DFT-r2SCAN predicts that Y₂Zn₃ (space group Immm) has a reflectance (450 nm) of 44 %, a reflectance (550 nm) of 58 %, a reflectance (633 nm) of 66 % and a reflectance (650 nm) of 66 %.
In experiments on CaO (Fm-3m), the refractive index is 1.84 (lime, average index). HSE06+BSE gives rock-salt CaO (space group Fm-3m) a binding energy of the lowest direct exciton of 0.488 eV, an energy of the lowest bright exciton of 5.144 eV and a refractive index at 589 nm with excitons of 2.043.